DFT results

Calculations on YPd6Si4 (space group P-6m2) with r2SCAN meta-GGA yield a mean interband ε2 from 800 to 2500 nm of 35.
Calculations on TaPt2 (space group Cmcm) with r2SCAN meta-GGA yield a mean interband ε2 from 800 to 2500 nm of 7.0.